{"compound": "tetragonal Al8NiFe4", "space_group": "I4mm", "method": "DFT-r2SCAN", "unit cell volume (26 atoms) [Å³]": 322.4, "volume per atom [Å³]": 12.40}
{"compound": "CuGaSSe", "space_group": "I212121", "method": "Hartree-Fock", "unit cell volume [Å³]": 372.5, "number of formula units Z": 4}
{"compound": "rhombohedral Li3Mg4Ge", "space_group": "R-3m", "method": "DFT-r2SCAN", "unit cell volume (hexagonal axes) [Å³]": 451.5, "number of formula units Z": 3, "volume per atom [Å³]": 18.81}
{"compound": "cubic Ir2ZnS4", "space_group": "Fd-3m", "method": "r2SCAN+rVV10", "unit cell volume [Å³]": 988.4, "number of atoms in the cell": 56, "volume per atom [Å³]": 17.65}
{"compound": "tetragonal CdBe2LiGe", "space_group": "P4/nmm", "method": "PET-OMAD-S (machine-learned potential)", "unit cell volume (10 atoms) [Å³]": 152.8}
{"compound": "trigonal Mg4SrBaP4", "space_group": "P-3m1", "method": "PET-MAD-S 1.6 (machine-learned potential)", "unit cell volume (10 atoms) [Å³]": 241.6, "volume per atom [Å³]": 24.16}
{"compound": "monoclinic Si3Ge3N8", "space_group": "C2", "method": "PET-OMat-S (machine-learned potential)", "unit cell volume [Å³]": 298.8, "number of formula units Z": 2, "volume per atom [Å³]": 10.67}
{"compound": "Pd3AgGa2", "space_group": "P4/mmm", "method": "DFT-r2SCAN", "unit cell volume (Z = 1) [Å³]": 90.00}
{"compound": "orthorhombic ReWMoNbSe8", "space_group": "Pmm2", "method": "HSE06+D3(BJ)", "unit cell volume [Å³]": 225.0, "number of formula units Z": 1}
{"compound": "hexagonal Sn2Nb", "space_group": "P6_422", "method": "MACE-MPA-0 (machine-learned potential)", "unit cell volume (9 atoms) [Å³]": 185.3}
{"compound": "rhombohedral FeYB2O6", "space_group": "R-3", "method": "HISS", "remark": "not the ground state", "unit cell volume (hexagonal axes) [Å³]": 307.2, "number of atoms in the cell": 30}
{"compound": "hexagonal Hf2Se", "space_group": "P6_3/mmc", "method": "optPBE-vdW", "unit cell volume (Z = 2) [Å³]": 127.5, "volume per atom [Å³]": 21.24}
{"compound": "Na12Zn2SeS7", "space_group": "P3m1", "method": "DFT-PBEsol", "unit cell volume [Å³]": 473.0, "number of atoms in the cell": 22, "volume per atom [Å³]": 21.50}
{"compound": "bcc Co", "method": "r2SCAN+rVV10", "unit cell volume [Å³]": 21.70, "number of atoms in the cell": 2}
{"compound": "Zr3InN", "space_group": "Pm-3m", "method": "DFT-r2SCAN", "unit cell volume [Å³]": 91.65, "number of atoms in the cell": 5}
{"compound": "monoclinic MoTiS4", "space_group": "Cm", "method": "rev-vdW-DF2", "unit cell volume (Z = 2) [Å³]": 217.9}